DFT-r2SCAN gives Ta2MoSi2 (P4/mbm) a unit cell volume (Z = 2) of 151.8 Å³ and a volume per atom of 15.18 Å³.